Formula & Space group & Functional & Magnetic moment per atom [μ_B/atom] \\
\hline
Cs2IrBr6 & Fm-3m & r2SCAN+rVV10 & 0.11 \\